We ran DFT-PBE on w-BN (P63mc) (+3% uniaxial strain along [0001]) and found that its calculated band-gap energy is 5.24 eV. As measured, unstrained BN (hexagonal, P63/mmc) has a band gap of 6.4 eV (approximate).
When mercury dibromide (HgBr2) (P42/nmc) is calculated with HSE06+D3, the calculated band-gap energy is 2.43 eV. In the lab, HgBr2 (Cmc21) shows a band gap of 3.6 eV.